Calculated properties

Calculations on hexagonal GdScPd (No. 189) with DFT-PBE yield a conventional cell volume of 212.4 Å³ and a number of atoms in the cell of 9.

With PET-MAD-S 1.6 (machine-learned potential), we obtain for tetragonal KAgH3 (No. 139) a volume of the conventional unit cell (20 atoms) of 267.9 Å³.

Calculations on triclinic CuMg31Ti7NbN32 (No. 1) with r²SCANh yield a cell volume V of 852.5 Å³ and a number of atoms in the cell of 72.

With DFT-PBEsol, we obtain for tetragonal Cs2NbBr4I2 (No. 139) a unit cell volume of 649.8 Å³, a number of formula units Z of 2 and a volume per atom of 36.10 Å³.

With DFT-r2SCAN, we obtain for LuCoH3 (Cmcm) a conventional cell volume (20 atoms) of 169.0 Å³.

With CHGNet 0.3.0 (machine-learned potential), we obtain for rhombohedral Nb3MoO6 (No. 146) a cell volume V (hexagonal axes, 30 atoms) of 360.5 Å³.

With DFT-PBE, we obtain for cubic BaSnO3 (Pm-3m) a unit cell volume (Z = 1) of 74.72 Å³.

Calculations on tetragonal Cu2InGaSe4 (No. 121) with r²SCAN+SOC yield a cell volume V (16 atoms) of 370.0 Å³.

Calculations on hexagonal In2GaAlS6 (No. 187) with DFT-PBE yield a volume of the conventional unit cell of 214.5 Å³, a number of formula units Z of 1 and a volume per atom of 21.45 Å³.

With PBE+D3, we obtain for wurtzite CdSe (P63mc) a unit cell volume of 113.7 Å³ and a number of formula units Z of 2.

Calculations on trigonal LiSbF6 (No. 163) with DFT-PBE yield a conventional cell volume of 225.4 Å³ and a number of atoms in the cell of 16.

Calculations on CuGaSiP2S (P31) with r²SCAN+rVV10 yield a unit cell volume of 330.1 Å³ and a number of atoms in the cell of 18.

Calculations on orthorhombic Rb2W4O13 (No. 57) with DFT-r2SCAN yield a unit cell volume (Z = 4) of 1104 Å³ and a volume per atom of 14.53 Å³.

Calculations on orthorhombic GaRhI6 (No. 43) with r²SCAN+D4 yield a unit-cell volume of 2202 Å³ and a number of atoms in the cell of 64.

With r²SCAN+SOC, we obtain for orthorhombic PtPd2Zn (No. 47) a cell volume V (4 atoms) of 58.37 Å³.

Calculations on wurtzite InAs (No. 186) with DFT-PBEsol yield a unit-cell volume of 112.8 Å³ and a number of atoms in the cell of 4.